{"compound": "InAsS3", "space_group": "Cmc21", "system": "sodium interstitial (Na_{i})", "method": "r²SCAN+rVV10, against HSE06's band edges", "donor level below the CBM [eV]": 0.20, "EA − EV [eV]": 1.30, "distance of the deepest charge transition level from the closer band edge [eV]": 0.20}
{"compound": "AgNa2Sb", "space_group": "Cmcm", "system": "hydrogen interstitial (H_{i})", "method": "r²SCAN, against HSE06's band edges", "donor level below the CBM [eV]": 0.32, "EA − EV [eV]": 0.76, "distance of the deepest charge transition level from the closer band edge [eV]": 0.32, "H⁺ interstitial formation energy at the top of the valence band (chemical potential from H2 gas) [eV]": 0.90}
{"compound": "ZnCu2GeTe3S", "space_group": "Cm", "system": "chlorine interstitial (Cl_{i})", "method": "r²SCAN+rVV10, against HSE06's band edges", "donor level below the CBM [eV]": 0.17, "distance of the deepest charge transition level from the closer band edge [eV]": 0.17}
{"compound": "Bi4Sr9Ba3Br12", "space_group": "Pmmm", "system": "hydrogen interstitial (H_{i})", "method": "r²SCAN, against HSE06's band edges", "donor level below the CBM [eV]": 1.45, "EA − EV [eV]": 0.36, "distance of the deepest charge transition level from the closer band edge [eV]": 0.36, "ΔE_form(H_i, q = +1) at the VBM [eV]": 1.29}
{"compound": "ZnBa2O3", "space_group": "C2/c", "system": "fluorine interstitial (F_{i})", "method": "r²SCAN, against HSE06's band edges", "donor level below the CBM [eV]": 3.22, "distance of the deepest charge transition level from the closer band edge [eV]": 1.19, "EA − EV [eV]": 1.19}
{"compound": "monoclinic NbAlO4", "space_group": "C2/m", "system": "manganese incorporated on the aluminum sublattice (Mn_{Al})", "method": "r²SCAN, against HSE06's band edges", "donor level below the CBM [eV]": 2.04, "EA − EV [eV]": 4.05, "distance of the deepest charge transition level from the closer band edge [eV]": 2.04}
{"compound": "Ta4CaO11", "space_group": "P6322", "system": "nitrogen incorporated on the oxygen sublattice (N_{O})", "method": "r²SCAN, against HSE06's band edges", "donor level below the CBM [eV]": 2.76, "EA − EV [eV]": 2.35, "distance of the deepest charge transition level from the closer band edge [eV]": 2.35}
{"compound": "ordered AlSb0.125As0.875", "space_group": "F-43m", "system": "nickel incorporated on the aluminum sublattice (Ni_{Al})", "method": "r²SCAN, against HSE06's band edges", "donor level below the CBM [eV]": 1.41, "EA − EV [eV]": 0.68, "distance of the deepest charge transition level from the closer band edge [eV]": 0.68}
{"compound": "ordered MgSe0.75S0.25", "space_group": "R3m", "system": "copper incorporated on the magnesium sublattice (Cu_{Mg})", "method": "r²SCAN+rVV10, against HSE06's band edges", "donor level below the CBM [eV]": 3.24, "EA − EV [eV]": 1.57, "distance of the deepest charge transition level from the closer band edge [eV]": 1.57, "defect emission peak energy [eV]": 1.79, "classical capture barrier height in the configuration coordinate diagram [eV]": 2.42}
{"compound": "Se8S", "space_group": "C2", "system": "hydrogen interstitial (H_{i})", "method": "r²SCAN+rVV10, against HSE06's band edges", "remark": "relaxed again to a volume 9% smaller than its try's", "donor level below the CBM [eV]": 0.91, "EA − EV [eV]": 0.89, "distance of the deepest charge transition level from the closer band edge [eV]": 0.83, "ΔE_form(H_i, q = +1) at the VBM [eV]": 0.84}
{"compound": "ordered Ga0.75Al0.25P", "space_group": "I-42m", "system": "zinc interstitial (Zn_{i})", "method": "r²SCAN, against HSE06's band edges", "donor level below the CBM [eV]": 0.59, "distance of the deepest charge transition level from the closer band edge [eV]": 1.04}
{"compound": "ZnMg8N6", "space_group": "P63/mcm", "system": "thallium incorporated on the zinc sublattice (Tl_{Zn})", "method": "a hydrogen-like model (on r²SCAN's band mass)", "remark": "a hydrogen-like estimate", "donor level below the CBM [eV]": 0.02, "distance of the deepest charge transition level from the closer band edge [eV]": 0.02}
{"compound": "CeNBr", "space_group": "P4/nmm", "system": "hydrogen interstitial (H_{i})", "method": "r²SCAN, against HSE06's band edges", "remark": "relaxed again to a c axis 13% longer than its try's", "donor level below the CBM [eV]": 0.64, "distance of the deepest charge transition level from the closer band edge [eV]": 0.64, "ΔE_form(H_i, q = +1) at the VBM [eV]": -0.54}
{"compound": "TiMgN2", "space_group": "R-3m", "system": "chromium incorporated on the titanium sublattice (Cr_{Ti})", "method": "r²SCAN, against HSE06's band edges", "donor level below the CBM [eV]": 0.94, "EA − EV [eV]": 0.34, "distance of the deepest charge transition level from the closer band edge [eV]": 0.34}
{"compound": "Zn2SrO3", "space_group": "Immm", "system": "carbon interstitial (C_{i})", "method": "r²SCAN, against HSE06's band edges", "donor level below the CBM [eV]": 0.68, "EA − EV [eV]": 2.35, "distance of the deepest charge transition level from the closer band edge [eV]": 1.16}
{"compound": "4H-SiC", "space_group": "P63mc", "system": "Cu on Si's site", "method": "r²SCAN, against HSE06's band edges", "donor level below the CBM [eV]": 2.91, "EA − EV [eV]": 1.53, "distance of the deepest charge transition level from the closer band edge [eV]": 1.53}
{"compound": "CaSi2B2O8", "space_group": "Pnma", "system": "bromine interstitial (Br_{i})", "method": "r²SCAN, against HSE06's band edges", "donor level below the CBM [eV]": 4.65, "EA − EV [eV]": 3.02, "distance of the deepest charge transition level from the closer band edge [eV]": 3.02}
{"compound": "ZnCuLiTe2", "space_group": "P3m1", "system": "hydrogen interstitial (H_{i})", "method": "r²SCAN+rVV10, against HSE06's band edges", "donor level below the CBM [eV]": 1.25, "EA − EV [eV]": 0.40, "distance of the deepest charge transition level from the closer band edge [eV]": 0.40, "ΔE_form(H_i, q = +1) at the VBM [eV]": 1.54}
{"compound": "Be3ZnTe4", "space_group": "Pmn21", "system": "hydrogen interstitial (H_{i})", "method": "r²SCAN, against HSE06's band edges", "donor level below the CBM [eV]": 1.91, "EA − EV [eV]": 0.70, "distance of the deepest charge transition level from the closer band edge [eV]": 0.70, "ΔE_form(H_i, q = +1) at the VBM [eV]": 1.50}
{"compound": "Sb2O3", "space_group": "Pccn", "system": "nickel interstitial (Ni_{i})", "method": "r²SCAN, against HSE06's band edges", "donor level below the CBM [eV]": 1.00, "distance of the deepest charge transition level from the closer band edge [eV]": 1.17}
{"compound": "ordered GaSb0.75As0.25", "space_group": "I-42m", "system": "aluminum interstitial (Al_{i})", "method": "a hydrogen-like model (on r²SCAN+rVV10's band mass)", "remark": "a hydrogen-like estimate", "donor level below the CBM [eV]": 0.00, "distance of the deepest charge transition level from the closer band edge [eV]": 0.00}
{"compound": "Be2PoTe", "space_group": "P-4m2", "system": "hydrogen interstitial (H_{i})", "method": "r²SCAN, against HSE06's band edges", "donor level below the CBM [eV]": 1.46, "distance of the deepest charge transition level from the closer band edge [eV]": 0.64, "EA − EV [eV]": 0.64, "ΔE_form(H_i, q = +1) at the VBM [eV]": 1.46}
{"compound": "ordered GeSe0.5S0.5", "space_group": "Pmc21", "system": "silicon incorporated on the sulfur sublattice (Si_{S})", "method": "r²SCAN+rVV10, against HSE06's band edges", "donor level below the CBM [eV]": 1.22, "EA − EV [eV]": 0.53, "distance of the deepest charge transition level from the closer band edge [eV]": 0.53}
{"compound": "HgCdTe2", "space_group": "P42/m", "system": "Sb on Te's site", "method": "r²SCAN+rVV10, against HSE06's band edges", "donor level below the CBM [eV]": 1.19, "EA − EV [eV]": 0.93, "distance of the deepest charge transition level from the closer band edge [eV]": 0.93, "peak position of the acceptor luminescence band [eV]": 0.71, "classical capture barrier height in the configuration coordinate diagram [eV]": 0.37}